Computed values

* KLaTiOF6 (space group P21, #4): r²SCAN self-trapping energy of the electron polaron 1.35 eV, self-trapped electron level depth 2.76 eV, energy gain from electron self-localization on a metal or metalloid atom 1.35 eV